Simulation summary

crystal  symmetry  functional  valence spin splitting [meV]  valence spin splitting coefficient α [eV Å]  conduction spin splitting [meV]  conduction spin splitting coefficient α [eV Å]
HgPdSe2  C2/m  r²SCAN + spin-orbit coupling  0.00  0.00  0.00  0.00
ordered Cs0.5Na0.5GaH4  R-3  r²SCAN + spin-orbit coupling  0.00  0.00  0.00  0.00
K2NaCa2TiSi7O19(OH)  P-1  r²SCAN + spin-orbit coupling  0.00  0.00  0.00  0.00
C9H11AlO2S  P-1  r²SCAN + spin-orbit coupling  0.00  0.00  0.00  0.00